optB88-vdW run on NbAu intermetallic (space group No. 129) finished: unit cell volume = 71.63 Å³, number of atoms in the cell = 4
DFT (r2SCAN) run on ClS₂ScSr (space group No. 12) finished: unit cell volume = 527.3 Å³, number of formula units Z = 4, volume per atom = 26.36 Å³
r2SCAN+rVV10 run on RbTe (rubidium telluride) (space group No. 55) finished: unit cell volume = 308.7 Å³, number of atoms in the cell = 8
DFT (r2SCAN) run on ReAl₆ intermetallic (space group No. 63) finished: unit cell volume = 447.4 Å³, number of atoms in the cell = 28
DFT (PBE) run on face-centered cubic palladium finished: unit cell volume = 61.91 Å³, number of atoms in the cell = 4, volume per atom = 15.48 Å³
DFT (LDA) run on Cd2ZrO4 (space group Imma) finished: unit cell volume (Z = 4) = 386.7 Å³
DFT (r2SCAN) run on Mg₅Ag intermetallic (space group No. 155) finished: unit cell volume (hexagonal axes) = 372.1 Å³, number of formula units Z = 3
DFT (r2SCAN) run on Sc₂Co₃Ni₅ intermetallic (space group No. 12) finished: unit cell volume (Z = 12) = 1518 Å³